| Crystal | Symmetry | Theory | Cell volume per atom [Å³ per atom] |
|---|---|---|---|
| TiTaCu2 | Fm-3m | r2SCAN | 14.5 |